Simulation summary

Compound; Space group; Method; Energy spacing of the two uppermost valence bands [eV]
Sr6N2Te3; I4/mmm; r²SCAN+rVV10; 0.00
BiSnTaO6; P-31c; r²SCAN; 1.14
C4H4BrCsN2O3; P21/c; r²SCAN+rVV10; 0.00
NaMg2RuH7; P63/mmc; r²SCAN; 0.00